formula, space group, system, theory, result
Ba2LaAsO6, Fm-3m, at 300 K, DFT-r2SCAN, upper cut-off frequency enclosing 50% of the integrated spectral thermal conductivity κ(ω) 84 cm⁻¹; upper cut-off frequency enclosing 90% of the integrated spectral thermal conductivity κ(ω) 210 cm⁻¹
Sr(IO3)2·H2O, "C2/c, no. 15", holes, r²SCAN+SOC, Seebeck coefficient at 900 K and a carrier concentration of 1e+18 cm⁻³ 779 uV/K; Seebeck coefficient at 900 K and a carrier concentration of 1e+19 cm⁻³ 581 uV/K; Seebeck coefficient at 900 K and a carrier concentration of 1e+20 cm⁻³ 383 uV/K; Seebeck coefficient at 900 K and a carrier concentration of 1e+21 cm⁻³ 188 uV/K
NaLi5Cl3Br3, "P1, no. 1", -, r²SCAN+rVV10, effective mass of electrons 0.46 m_0
Sr2LaIr9, "R-3m, no. 166", -, DFT-r2SCAN, magnitude of C_Q(La) 65.1 MHz; highest La NQR frequency 13.9 MHz